Within r2SCAN, LiMnOsO6 (C2) is found to have a closest Mn–O contact distance of 1.87 Å, a closest Os–O contact distance of 1.87 Å and a closest Li–O contact distance of 2.09 Å.

Within r2SCAN+rVV10, TlAuI2Cl2 (C2/c) is found to have a closest Au–Cl contact distance of 2.31 Å, a closest Au–I contact distance of 2.66 Å and a closest Tl–Cl contact distance of 3.30 Å.

Within r2SCAN, La3Rh2Cu2Si4 (Immm) is found to have a closest Rh–Si contact distance of 2.40 Å, a closest Cu–Si contact distance of 2.45 Å, a closest La–Cu contact distance of 3.19 Å and a closest La–Rh contact distance of 3.20 Å.

Within r2SCAN, Sr3CaO4 (Pm-3m) is found to have a closest Ca–O contact distance of 2.54 Å and a closest Sr–O contact distance of 2.54 Å.

Within r2SCAN, pyrite-type PdSe2 is found to have a Se–Se nearest-neighbor distance of 2.39 Å and a closest Pd–Se contact distance of 2.62 Å.

Within r2SCAN, Sr3In2Ga2 (C2/m) is found to have a Ga–Ga nearest-neighbor distance of 2.51 Å, a closest In–Ga contact distance of 2.79 Å and a closest Sr–Ga contact distance of 3.32 Å.

La7RuCl12 (R-3) was studied in r2SCAN+rVV10, where its closest La–Ru contact distance equals 2.80 Å and its closest La–Cl contact distance equals 2.88 Å.

Within r2SCAN, Sr7Y6SeF30 (R-3) is found to have a closest Y–F contact distance of 2.27 Å, a closest Sr–F contact distance of 2.49 Å and a closest Y–Se contact distance of 2.95 Å.